{"compound": "PbO(001) with a CuAu(101) overlayer", "method": "r2SCAN+rVV10", "spacing [Å]": 2.71}